Computed values

r2SCAN+rVV10 run on Cs3TlNp3Se8 (space group R-3m) finished: formation energy = -1.5 eV/atom
PET-MAD-S 1.6 (machine-learned potential) run on AgBeAs (space group P6₃/mmc) finished: formation energy = 0.1 eV/atom
DFT-LDA run on Pd₂Ni₂GeSi (space group P4mm) (remark: doubtful: it includes the strain energy of another functional's geometry) finished: formation energy = -0.6 eV/atom
r2SCAN+rVV10 run on AuAlSe2 (space group P21/m) finished: formation energy = -0.6 eV/atom
r2SCAN meta-GGA run on MgAgAl (space group Pnma) finished: formation energy = -0.1 eV/atom
r2SCAN meta-GGA run on TiMoMgC (space group P6₃mc) finished: formation energy = -0.3 eV/atom
r2SCAN meta-GGA run on Sc₂MgGaC (space group P4/mmm) finished: formation energy = -0.5 eV/atom
DFT (PBEsol) run on Pd₂CuIn (space group I4/mmm) finished: formation energy = -0.4 eV/atom
r2SCAN+rVV10 run on AgHfCl₆ (space group C2/m) finished: formation energy = -1.5 eV/atom
PET-OMat-S (machine-learned potential) run on Sn₆SSe₄Te (space group P3m1) finished: formation energy = -0.4 eV/atom
PET-OMat-S (machine-learned potential) run on NbFe₂Ni₅ (space group I4/mmm) finished: formation energy = 0.0 eV/atom
DFT (PBEsol) run on ZrRh3Zn2 (space group P-3m1) finished: formation energy = -0.7 eV/atom
r2SCAN+rVV10 run on Zr₃SSeTe₄ (space group P3m1) finished: formation energy = -1.3 eV/atom
r2SCAN meta-GGA run on MgSn₂O₅ (space group Cmcm) finished: formation energy = -2.1 eV/atom
HSE06 hybrid DFT run on DyZnAsO (space group P6₃mc) finished: formation energy = -1.8 eV/atom
r2SCAN meta-GGA run on PuIn₅ (space group Cmmm) finished: formation energy = -0.2 eV/atom